Computed values

SnSi3C4 [P-43m] / GFN1-xTB (tight binding) / conventional cell volume (8 atoms) 93.58 Å³ / volume per atom 11.70 Å³
MgY2C2 [P-6m2] / GGA-PBEsol / conventional cell volume 89.43 Å³ / number of atoms in the cell 5 / volume per atom 17.89 Å³
Ge1 Mn2 O6 Ru1 [R3, rhombohedral] / r²SCAN+U / conventional cell volume (hexagonal axes, Z = 3) 311.4 Å³ / volume per atom 10.38 Å³
Nb1 O4 Ti1 [P-4m2, tetragonal] / GGA-PBEsol / conventional cell volume (Z = 1) 60.35 Å³
Hf2ZrCN2 [I4/mmm] / MACE-MPA-0 (machine-learned potential) / conventional cell volume (12 atoms) 144.2 Å³ / volume per atom 12.02 Å³
Al1 Co6 Ir2 Ta3 [Cm, monoclinic] / GGA-PBEsol / conventional cell volume (24 atoms) 310.7 Å³
Pb3SSeTe [Imm2] / PET-OMat-S (machine-learned potential) / conventional cell volume 370.2 Å³ / number of formula units Z 2
Ga1 P1 / AM05 / conventional cell volume 163.9 Å³ / number of formula units Z 4
L21 TiRu2Al / MACE-MPA-0 (machine-learned potential) / conventional cell volume 228.0 Å³ / number of atoms in the cell 16
Bi1 Se2 Tl1 [R-3m, rhombohedral] / RPBE / conventional cell volume (hexagonal axes) 396.8 Å³ / number of atoms in the cell 12
Au1 La1 [P63/mmc, hexagonal] / GGA-PBEsol / conventional cell volume 116.2 Å³ / number of formula units Z 2
Ag3 Au2 [R-3m, rhombohedral] / HSE06 hybrid DFT / conventional cell volume (hexagonal axes, 15 atoms) 264.0 Å³
Ga2 O3 [P-3m1, trigonal] / GGA-PBE (remark: doubtful: it relaxed to a cell whose proportions differ from the given one's by over 8%) / conventional cell volume (Z = 1) 59.21 Å³
Al1 Ga5 In2 S4 Te4 [Cm, monoclinic] / r²SCAN+D3(BJ) / conventional cell volume 859.7 Å³ / number of formula units Z 2
Al2 Te6 Zn3 [P1, triclinic] / r²SCAN+rVV10 / conventional cell volume 325.6 Å³ / number of atoms in the cell 11
TaRhAl2 [P4/mmm] / r²SCAN+SOC / conventional cell volume (4 atoms) 59.33 Å³ / volume per atom 14.83 Å³
In4 Mg1 O8 Zn1 [F-43m, cubic] / GGA-PBE / conventional cell volume 737.7 Å³ / number of formula units Z 4 / volume per atom 13.17 Å³
C1 O1 Sc2 [P-6m2, hexagonal] / MACE-MPA-0 (machine-learned potential) / conventional cell volume 55.12 Å³ / number of formula units Z 1
La4PSb2As [Cmmm] / SevenNet-l3i5 (machine-learned potential) / conventional cell volume 511.6 Å³ / number of formula units Z 2
hexagonal Na3Sb [P63/mmc, hexagonal] / r2SCAN meta-GGA / conventional cell volume (Z = 2) 233.2 Å³
ordered Mg1.5Zn0.5Ni [Fd-3m, cubic] / r2SCAN meta-GGA / conventional cell volume 1484 Å³ / number of atoms in the cell 96 / volume per atom 15.46 Å³
N1 V1 [P4/nmm, tetragonal] / SevenNet-l3i5 (machine-learned potential) / conventional cell volume 34.76 Å³ / number of formula units Z 2
Al2 B1 Ga1 P4 [Imm2, orthorhombic] / PET-OMat-S (machine-learned potential) / conventional cell volume 297.2 Å³ / number of formula units Z 2
InGa5Se6 [Cm] / r²SCAN+D3(BJ) / conventional cell volume 607.4 Å³ / number of atoms in the cell 24